YbLa2O4I [P4/mmm], +1% biaxial strain in the (001) plane / HSE06 hybrid DFT / relative change in the (001) interplanar spacing: -0.652 %
Zr<sub>2</sub>Si [I4/mcm], -1.6% biaxial strain parallel to (001) / r2SCAN meta-GGA / relative change in the (001) interplanar spacing: 1.015 %